Calculated properties

Compound, Symmetry, Method, Remark, Total moment μ_tot [μB per formula unit]
F4Rh, Fdd2, r²SCAN, -, 1.0
C15 Fe2Lu, -, r2SCANh, -, 4.02
In2O7V2, C2/m, HSE06, -, 2.00
BeO3Zn2, Cmc21, r²SCAN, -, 0.00
HfV2N, P4/nmm, r²SCAN, -, 0.00
O3PbRe, Pm-3m, r²SCAN, -, 0.00
Fe2MnSn, P4/mmm, r²SCAN, -, 8.47
AlInSe3, Cmc21, HSE06+D3, -, 0.00
Mo3S16Te6W8, P321, HSE06+D3, -, 0.00
GeMg2Te4, I-42m, r²SCAN, -, 0.00
InNi4Se8, F-43m, r²SCAN, -, 2.84
AlCMn2Y, Cmcm, PBEsol, -, 0.00
CCu3LaO5, R3m, r2SCAN+rVV10, -, 0.00
N4RhSc6, I4/mmm, r²SCAN, -, 0.00
CoNbPt2, I4/mmm, r2SCAN+rVV10, the magnetic order is undecided, 0.00
B2MoO6Sc, C2/c, r²SCAN, -, 0.00